Simulation summary

formula	symmetry	case	functional	linear specific heat coefficient γ [mJ/(mol K²)]
Cu3Ni3Sn2	#6	+2.4% equibiaxial strain in (010)	PBEsol+DMFT	12.456
Cr2Fe3CoGa2C2	#69	-	PBEsol+DMFT	159.2